Calculated properties

We ran r²SCAN on KBa2CrO4(PO4) (R3m) (element: O, hole: whole) and found that its distance of the first peak above the first inflection is 0.3 eV.